Simulation summary

Q: What does r2SCAN give for Al1 Bi1 Pd6 (space group #123)?
A: The N(EF) with SOC is 0.23 per eV per atom.

Q: What does diffusion Monte Carlo on cohesion (with LDA's fixed nodes) give for Al7BN8 (space group Cm)?
A: The E_coh (DMC) is 5.83 eV per atom.

Q: What does r2SCAN with HSE06 band edges give for antisite N on the In sublattice in Al1 In2 N3 (space group #36)?
A: The (0/2+) thermodynamic transition level above the valence band edge is 1.04 eV and the (0/2+) thermodynamic transition level below the conduction band edge is 1.02 eV.

Task: estimate the r2SCAN+rVV10 result for Al2 As2 Ba1 (space group #14).
Answer: elastic modulus c11 83.8 GPa, elastic modulus c12 17.4 GPa, elastic modulus c13 36.1 GPa, elastic modulus c22 70.7 GPa, elastic modulus c23 35.5 GPa and elastic modulus c33 77.5 GPa

Task: estimate the r2SCAN+rVV10 result for amorphous Al20.6Si19.8O37.5N22 (remark: a learned potential made the glass).
Answer: Cahill-Pohl minimum thermal conductivity at 300 K 1.4 W m-1 K-1, high-T Cahill-Watson-Pohl minimum thermal conductivity 1.9 W m-1 K-1, longitudinal elastic wave speed 8.32 km s⁻¹ and transverse sound speed cT 4.69 km s⁻¹

Task: estimate the r2SCAN result for alpha-VIr (1 1 0) (space group #65) (V termination above Ir).
Answer: vertical relaxation of surface vanadium (negative towards the centre of the slab) -0.07 Å

Q: What does Stillinger-Weber (force field) give for ordered Cd0.5Hg0.5Se0.25S0.75 (space group #5)?
A: The lowest optical phonon frequency at Γ (imaginary shown as negative) is 84.01 cm⁻¹.

Task: estimate the r2SCAN+U result for F1 Mn1 O3 Sr2 (space group #129).
Answer: convex hull distance ΔE_hull 27 meV per atom and calculated density 5.11 g/cm3

Q: What does LDA give for Pb2GeSe2Te (space group P3m1) (on the lattice of Pb2SnSe2Te)?
A: The lowest optical phonon frequency at Γ (imaginary shown as negative) is 41.64 cm⁻¹.

Q: What does PBEsol+DMFT give for Nb1 O4 V1 (0 0 1) (space group #88) (thickness t = 7.6 Å)?
A: The maximum dynamically screened moment of a d shell in the paramagnetic state is 1.924 Bohr magnetons and the largest equal-time local magnetic moment of any d shell is 2.126 Bohr magnetons.

Task: estimate the r2SCAN result for C in place of Ge or Si at the interface of Si0.5Ge0.5 on Si(001) (1.69×10¹⁴ per cm²) (remark: the alloy is an ordered stand-in).
Answer: energy change on moving the impurity from the main interface site to a substitutional site in the silicon interior 0.05 eV, E(Si site, 6th atomic layer of Si) − E(main interface site) 0.04 eV, relative energy (Si site in the 3rd Si atomic layer vs. main interface site) 0.00 eV, E_rel (substitutional, Si atomic layer 2, main interface site = 0) 0.00 eV, energy on the substitutional site in the first atomic layer of Si relative to the main interface site 0.12 eV and ΔE vs. main interface site (Si site, Si0.5Ge0.5 atomic layer 1) 0.08 eV

Task: estimate the r2SCAN+rVV10 result for Ag1 F1 O4 (space group #12).
Answer: electron effective mass along a direction 10° from [101] 1.3 m₀, electron effective mass along [010] 1.5 m₀ and electron effective mass along a direction 20° from [10−1] 2.2 m₀

Task: estimate the r2SCAN+rVV10 result for Ba1 Cl8 In2 Th1 (space group #47).
Answer: Th–Cl nearest-neighbor distance 2.77 Å, In–Cl nearest-neighbor distance 3.03 Å and Ba–Cl nearest-neighbor distance 3.10 Å

Task: estimate the r2SCAN+rVV10 result for C12H6Br4 (space group #15).
Answer: hole band mass in a direction inclined at 9° to [001] 7.6 m₀, b-axis hole effective mass 8.0 m₀ and hole effective mass at 9° from the a* axis 34 m₀

Task: estimate the r2SCAN+D4 result for C5H8N4O4 (space group #9) (P = 4 GPa).
Answer: orientationally averaged effective hole mass (harmonic average) 2.536 m₀

Q: What does r2SCAN give for Ag3 In1 Sn2 (space group #63)?
A: The average Bader charge of Ag is -0.29 e, the average Bader charge of In is 0.38 e and the average Bader charge of Sn is 0.25 e.